First-principles data

- amorphous N47Mo36Si17: r²SCAN (remark: a learned potential made the glass) Kubo-Greenwood dc resistivity at T = 300 K 532 micro-ohm cm